DFT results

Calculations on the (11-21) surface of Cu4Zr3Ge2 (space group P-62m) with DFT-r2SCAN (remark: on the Cu side of (11−21), with the saddle 0.81 eV below the gas) yield an Ea(H2O(g) dissociative adsorption, r2SCAN) of 0.00 eV.